potassium iridium telluride (KIrTe2) [P-3m1, no. 164]
functional: PET-OMAD-S (machine-learned potential)
cell volume: 110.8 Å³
number of formula units Z: 1
volume per atom: 27.69 Å³

scandium aluminum oxide (ScAl7O12) [R-3, no. 148]
functional: r2SCAN
cell volume (hexagonal axes, 120 atoms): 1066 Å³

ordered AlP0.6As0.2Sb0.2 [R3m, no. 160]
functional: PBEsol
cell volume (hexagonal axes): 674.7 Å³
number of atoms in the cell: 30

AlO3Si [P-31m, no. 162]
functional: r2SCAN
cell volume (Z = 2): 107.4 Å³
volume per atom: 10.74 Å³

CB4Cl6O [R3m]
functional: HSE06+D3
cell volume (hexagonal axes, Z = 3): 829.7 Å³

spinel mercury chromium selenide
functional: rVV10
cell volume: 1317 Å³
number of atoms in the cell: 56

Si [Cmcm]
functional: PBEsol
cell volume: 160.3 Å³
number of atoms in the cell: 8
volume per atom: 20.03 Å³

W3Ag2Ni [P4/mmm]
functional: HSE06
cell volume: 90.58 Å³
number of atoms in the cell: 6

Ag3Al4CuPt2Rh2Ti4 [I-42m, no. 121]
functional: HSE06
cell volume: 481.4 Å³
number of formula units Z: 2

Br5Cl6Sb [P-1, no. 2]
functional: r²SCAN+rVV10
cell volume: 358.0 Å³
number of atoms in the cell: 12

strontium lead titanium oxide (SrPbTi2O6) [Imm2, no. 44]
functional: r2SCAN
cell volume (20 atoms): 245.1 Å³

Ta5C4N [I4/m]
functional: r2SCAN
cell volume (20 atoms): 220.8 Å³

ordered Ba0.5Ca0.5TiO3 [Pm, no. 6]
functional: LDA
cell volume: 118.1 Å³
number of atoms in the cell: 10
volume per atom: 11.81 Å³

ordered HgS0.5Se0.25Te0.25 [I-42m, no. 121]
functional: PBEsol
cell volume (16 atoms): 456.3 Å³

CGe2Pb [P3m1, no. 156]
functional: rev-vdW-DF2
cell volume (Z = 1): 78.33 Å³

ZnAs2 [P21/c]
functional: HSE06
cell volume: 564.5 Å³
number of formula units Z: 8

calcium tin sulfide (CaSn2S3) [P-3m1, no. 164]
functional: OFR2
cell volume (6 atoms): 142.5 Å³

Cs2RbKF4 [P2/m]
functional: r2SCAN
cell volume: 190.0 Å³
number of formula units Z: 1

AlGaPAs [Pmc21]
functional: GFN1-xTB (tight binding)
cell volume: 177.8 Å³
number of formula units Z: 2

Mg3Sc2TaN6 [C2/m]
functional: r2SCAN
cell volume: 258.7 Å³
number of formula units Z: 2
volume per atom: 10.78 Å³

Lu [P63/mmc]
functional: MACE-MPA-0 (machine-learned potential)
cell volume: 58.11 Å³
number of atoms in the cell: 2

ordered Ta0.5Nb0.5Co3 [P4/mmm, no. 123]
functional: PET-OMat-S (machine-learned potential)
cell volume: 96.42 Å³
number of atoms in the cell: 8

Ag3ClO4Se [P-43m, no. 215]
functional: r2SCAN
cell volume (Z = 1): 148.0 Å³
volume per atom: 16.44 Å³

bismuth telluride [C2/m, no. 12]
functional: r²SCAN+D3(BJ)
cell volume (Z = 4): 693.8 Å³
volume per atom: 34.69 Å³

strontium nickel antimonide (SrNi2Sb2) [P-3m1, no. 164]
functional: HSE12s
cell volume (Z = 1): 116.0 Å³
volume per atom: 23.20 Å³

pyrope (Al2Mg3O12Si3)
functional: PBEsol
cell volume (Z = 8): 1507 Å³
volume per atom: 9.420 Å³

Pt6Cu5Sn intermetallic [Immm, no. 71]
functional: r2SCAN
cell volume (Z = 2): 338.4 Å³

Na2Ti3O7 [P21/m]
functional: r2SCAN
cell volume (24 atoms): 289.4 Å³
volume per atom: 12.06 Å³

C22H16Cd3N30S6 [P-1]
functional: r²SCAN+rVV10
cell volume: 967.9 Å³
number of formula units Z: 1

silver chromium oxide (Ag7Cr4O16) [R-3m, no. 166]
functional: r2SCAN
cell volume (hexagonal axes): 1065 Å³
number of atoms in the cell: 81

Gd2S3-type yttrium oxide [Pnma, no. 62]
functional: PET-MAD-S 1.6 (machine-learned potential)
cell volume: 257.0 Å³
number of atoms in the cell: 20
volume per atom: 12.85 Å³

β-gallium selenide
functional: r²SCAN+D4
cell volume: 198.2 Å³
number of atoms in the cell: 8